Calculated properties

formula	space group	system	method	result
CaY2S4	Fd-3m	at 600 K	r2SCAN+rVV10	median free path (heat carriers) 28 nm; median speed (heat carriers) 2.5 km/s; median lifetime (heat carriers) 8.6 ps
CrLi$_{3}$H$_{2}$O$_{2}$	#65	-	r2SCAN meta-GGA	quadrupole coupling size (O) 1.78 MHz; highest NQR line (O) 0.522 MHz; field gradient Vzz (H) 0.46 ×10²¹ V/m²; field gradient's asymmetry (H) 0.00; quadrupole coupling size (H) 0.032 MHz; highest NQR line (H) 0.024 MHz
Al$_{4}$Ga$_{3}$W$_{2}$	#12	-	r2SCAN meta-GGA	volume 15.0 Å³ per atom
Y$_{6}$P$_{5}$S	#12	-	r2SCAN meta-GGA	colour CIELAB (L*) 64; colour CIELAB (a*) 0.00; colour CIELAB (b*) 0.00; colour CIELAB (C*) 0.00
ZrMnY$_{2}$S$_{6}$	#146	parallel spin alignment	GAM	net moment 0.50 μB per atom
Cr$_{4}$Li$_{3}$O$_{8}$	#166	-	r2SCAN+U	net moment 0.00 μB per atom
Cr$_{2}$CaF$_{10}$	#5	-	HSE06 hybrid DFT	computed band gap 3.47 eV
K2NaTiOF5	I4mm	-	HSE06 hybrid DFT	computed widest gap near the Fermi level 6.108 eV; computed gap between filled and empty levels 6.108 eV